{"compound": "Ti4NbMn5", "space_group": "P4/mmm", "method": "DFT (r2SCAN)", "T_MF [K]": 989, "T_CW [K]": 956}
{"compound": "RaSr2Mn2Si4O14", "space_group": "C2", "method": "r²SCAN+U", "T_MF [K]": 117, "T_CW [K]": 117, "spin-wave bandwidth [meV]": 32}
{"compound": "C₁₈H₁₆MnN₅O₄", "space_group": "#2", "method": "r²SCAN+rVV10", "T_MF [K]": 85, "T_CW [K]": -85, "spin-wave bandwidth [meV]": 11, "maximum magnon propagation speed [km/s]": 11}
{"compound": "KPbFe₂Cl₈", "space_group": "#1", "method": "r²SCAN+U+rVV10", "T_MF [K]": 69, "T_CW [K]": -65}
{"compound": "RbGd(NH₂)₄", "space_group": "#15", "method": "DFT (r2SCAN)", "T_MF [K]": 5.1, "T_CW [K]": -5.0}
{"compound": "TlVCl3", "space_group": "P63/mmc", "method": "r²SCAN+U+rVV10", "T_MF [K]": 546, "T_CW [K]": -580}
{"compound": "Cs₂AgFeBr₆", "space_group": "#225", "method": "r²SCAN+U+rVV10", "T_MF [K]": 155, "T_CW [K]": -465, "spin-wave bandwidth [meV]": 32, "maximum magnon propagation speed [km/s]": 26}
{"compound": "Na₃AlF₇", "space_group": "#2", "method": "DFT (r2SCAN)", "T_MF [K]": 0.85, "T_CW [K]": 0.85, "spin-wave bandwidth [meV]": 0.87, "spin wave stiffness D [meV Å²]": 0.65, "micromagnetic exchange constant [pJ/m]": 0.00}
{"compound": "Sc₈RhZn₂", "space_group": "#12", "method": "DFT (r2SCAN)", "T_MF [K]": 106, "T_CW [K]": 106, "spin-wave bandwidth [meV]": 203}
{"compound": "MgPdF₄", "space_group": "#65", "method": "DFT (r2SCAN)", "T_MF [K]": 44, "T_CW [K]": 2.6}
{"compound": "C₄H₂N₂NiO₅S", "space_group": "#4", "method": "r²SCAN+rVV10", "T_MF [K]": 41, "T_CW [K]": -36, "spin-wave bandwidth [meV]": 11, "maximum magnon propagation speed [km/s]": 9.7, "min. magnon speed [km/s]": 1.0}
{"compound": "Sc₂Al", "space_group": "#194", "method": "DFT (r2SCAN)", "T_MF [K]": 158, "T_CW [K]": 158, "spin-wave bandwidth [meV]": 204}
{"compound": "Tl₂TcCl₆", "space_group": "#225", "method": "r²SCAN+rVV10", "T_MF [K]": 27, "T_CW [K]": -82, "spin-wave bandwidth [meV]": 9.4, "maximum magnon propagation speed [km/s]": 7.0}
{"compound": "GaVO₂", "space_group": "#12", "method": "DFT (r2SCAN)", "T_MF [K]": 364, "spin-wave bandwidth [meV]": 181, "maximum magnon propagation speed [km/s]": 21}
{"compound": "Ag₄InF₈", "space_group": "#166", "method": "DFT (r2SCAN)", "T_MF [K]": 219, "T_CW [K]": 102, "spin-wave bandwidth [meV]": 1800}
{"compound": "CoWO3F2", "space_group": "Cmcm", "method": "r²SCAN+U", "T_MF [K]": 18, "T_CW [K]": -20}
{"compound": "La₃IrO₇", "space_group": "#63", "method": "DFT (r2SCAN)", "T_MF [K]": 74, "T_CW [K]": -95, "spin-wave bandwidth [meV]": 16, "maximum magnon propagation speed [km/s]": 8.8}
{"compound": "Sc6Fe2Ga", "space_group": "Immm", "method": "DFT (r2SCAN)", "T_MF [K]": 857, "T_CW [K]": 841}
{"compound": "RbMnICl₂", "space_group": "#11", "method": "r²SCAN+U+rVV10", "T_MF [K]": 45, "T_CW [K]": -47, "spin-wave bandwidth [meV]": 4.8}
{"compound": "BaNbV₂O₈", "space_group": "#164", "method": "DFT (r2SCAN)", "T_MF [K]": 340, "T_CW [K]": 327}
{"compound": "Sc5Si3", "space_group": "I4/mcm", "method": "DFT (r2SCAN)", "T_MF [K]": 175, "T_CW [K]": 167, "spin-wave bandwidth [meV]": 445}
{"compound": "La₅AuGe₂", "space_group": "#140", "method": "DFT (r2SCAN)", "T_MF [K]": 32, "T_CW [K]": 28}